Compound & Space group & Theory & Result \\
\hline
BiInPt$_5$ & P4/mmm & r²SCAN & conventional cell volume (Z = 1) 127.3 Å³; volume per atom 18.19 Å³ \\
SiO2 & P6322 & PET-MAD-S 1.6 (machine-learned potential) & volume of the unit cell (12 atoms) 187.2 Å³ \\